First-principles data

* Na2TaNbO6 in P4/mmm: MACE-MPA-0 (machine-learned potential) volume of the unit cell (10 atoms) 127.5 Å³, volume per atom 12.75 Å³